{"compound": "Lu2 Mo1 O5", "space_group": "C2/m", "method": "r2SCAN meta-GGA", "cell volume [Å³]": 404.2, "number of formula units Z": 4}
{"compound": "stishovite (silica)", "method": "GGA-PBEsol", "conventional cell volume [Å³]": 47.38, "number of atoms in the cell": 6}